{"compound": "NbCoTe2", "space_group": "P3m1", "system": "neutral Nb vacancy, 36-atom cell, from the pure elements", "method": "rVV10", "formation energy E_f [eV]": 2.5}
{"compound": "TcFe2Pd5", "space_group": "I4/mmm, #139", "system": "V_{Fe}^{0} defect, Fe-rich", "method": "r²SCAN", "formation energy E_f [eV]": 1.6}
{"compound": "Sr2NiGe", "space_group": "R3m, #160", "system": "Ni_{Ge}^{0} defect, 28-atom cell, from the pure elements", "method": "r²SCAN", "formation energy E_f [eV]": 1.8}
{"compound": "CaTe3O8", "space_group": "C2/c, #15", "system": "V_{O}^{0} defect, site 8f at 0.1 0.24 0.12, O-rich", "method": "r²SCAN", "formation energy E_f [eV]": 2.0}
{"compound": "PdNi3Se6", "space_group": "R3, #146", "system": "V_{Ni}^{0} defect (site 2 of 3), 30-atom cell, from the pure elements", "method": "GGA-PBEsol", "formation energy E_f [eV]": 1.2}
{"compound": "Cu3AsSe3S", "space_group": "Cm, #8", "system": "V_{Cu}^{0} defect, Cu-rich", "method": "r²SCAN", "formation energy E_f [eV]": 0.5}
{"compound": "InAlN2", "space_group": "Pmn21", "system": "neutral N interstitial, 32-atom cell, from the pure elements", "method": "HSE", "remark": "doubtful: it includes the strain energy of another functional's geometry", "formation energy E_f [eV]": 4.1}
{"compound": "ordered Si0.5Ge0.25Sn0.25", "space_group": "Ama2, #40", "system": "V_{Si}^{0} defect (next to 1 Ge and 3 Si), 32-atom cell, from the pure elements", "method": "PET-OMat-S (machine-learned potential)", "remark": "doubtful: a label or description may not fit the structure that was computed", "formation energy E_f [eV]": -0.2}
{"compound": "Be2CdZn2Se5", "space_group": "R3m", "system": "neutral Cd vacancy, 40-atom cell, from the pure elements", "method": "PET-OMat-S (machine-learned potential)", "formation energy E_f [eV]": 1.8}
{"compound": "Sc3GaAl2N6", "space_group": "Pm", "system": "neutral Sc-on-Al antisite (site 2 of 2), 24-atom cell, from the pure elements", "method": "r2SCAN+SOC", "formation energy E_f [eV]": -1.6}
{"compound": "MgCrGaS4", "space_group": "Imma, #74", "system": "Ga_{Cr}^{0} defect, 28-atom cell, from the pure elements", "method": "GGA-PBEsol", "formation energy E_f [eV]": 0.3}
{"compound": "Hf2CrMn3", "space_group": "R-3m, #166", "system": "V_{Mn}^{0} defect, 24-atom cell, from the pure elements", "method": "r²SCAN", "remark": "doubtful: it includes the strain energy of another functional's geometry", "formation energy E_f [eV]": 2.9}